Simulation summary

gadolinium hexaboride (space group Pm-3m, cubic), (100)-oriented surface, terminated by a half layer of Gd over B by r²SCAN -> Gd magnetic moment (topmost sites, within atomic spheres) 6.97 μ_B